Simulation summary

LaCoNi4(130) surface (Cmmm); r²SCAN; electron work function 3.65 eV
CaMnIrGe2(001) surface (I-4m2), Ca termination above Ge; r²SCAN; electron work function 2.48 eV
B5PAs2Sb2(010) surface (Imm2), 5.2 Å thick film; r²SCAN; electron work function 5.33 eV
BaIr2In9 (P6/mmm), (0001) surface, ending in Ir2In3 (out of BaIr2In3) over 6 In; r²SCAN; electron work function 4.35 eV